Simulation summary

Crystal, Method, Result
P-43m Cu3NbS4(110) on R-3m GeSb2Te4(0001), r2SCAN+rVV10, shortest nearest-neighbour distance across the interface 2.49 Å
hafnium disilicide (010)/rhombohedral alumina(11-23), r2SCAN+rVV10, shortest nearest-neighbour distance across the interface 2.14 Å; interface dipole 0.791 eV